DFT results

BaSn2Sb2 [R-3m] | r²SCAN+rVV10 | layer exfoliation energy: 12.8 meV/Å^2 | energy of exfoliation: 45 meV atom⁻¹ | exfoliation energy from a more stable stacking: 41.9 meV/Å^2
MnSnI4 [P2/c] | r²SCAN+rVV10 | layer exfoliation energy: 12.4 meV/Å^2 | E_exf (no vdW term): 2.05 meV/Å^2
monoclinic GdICl2 [C2/m, No. 12] | r²SCAN+rVV10 | layer exfoliation energy: 9.8 meV/Å^2 | E_exf (no vdW term): 1.76 meV/Å^2
monoclinic CrTe3 [P2_1/c, No. 14] | r²SCAN+rVV10 | layer exfoliation energy: 19.9 meV/Å^2 | E_exf (no vdW term): 4.81 meV/Å^2